Computed values

compound	space group	theory	result
IrRuTi2	No. 225	r²SCAN	DOS at E_F with SOC 0.94 per eV per atom; E_coh (SOC) 6.31 eV/atom
CaPtZn	No. 62	r²SCAN	DOS at E_F with SOC 0.34 per eV per atom; E_coh (SOC) 3.73 eV/atom
Ba4GaPt3	No. 25	r²SCAN	DOS at E_F with SOC 0.54 per eV per atom
Au4Ba2Ca3	No. 14	r²SCAN	DOS at E_F with SOC 0.52 per eV per atom
Ba4Bi7In6	No. 229	r2SCAN+rVV10	DOS at E_F with SOC 0.30 per eV per atom
Pt3ZnSi5	C2/c	r²SCAN	DOS at E_F with SOC 0.21 per eV per atom; E_coh (SOC) 4.97 eV/atom
VW3Mo6	P21/m	r²SCAN	DOS at E_F with SOC 0.49 per eV per atom
Tl3Cr2HfSe6	C2/m	r²SCAN	DOS at E_F with SOC 0.22 per eV per atom
HfN4Sc3	No. 65	r²SCAN	DOS at E_F with SOC 0.15 per eV per atom; E_coh (SOC) 6.83 eV/atom
GaHfSc2	No. 123	r²SCAN	DOS at E_F with SOC 0.89 per eV per atom
Au2Pd3Zn	No. 65	r²SCAN	DOS at E_F with SOC 0.29 per eV per atom
La2PdI2	R-3m	r2SCAN+rVV10	DOS at E_F with SOC 0.19 per eV per atom